DFT results

rhombohedral Ag₃MoO₃F₃ [R3] was studied in DFT (r2SCAN) (remark: signs depend on the cell's orientation), where its electro-optical coefficient r33 equals 6.87 pm/V, its electro-optical coefficient r22 equals 2.62 pm/V, its electro-optical coefficient r13 equals 1.70 pm/V, its electro-optical coefficient r51 equals -1.17 pm/V, its electro-optical coefficient r41 equals 1.09 pm/V and its electro-optical coefficient r11 equals 0.25 pm/V.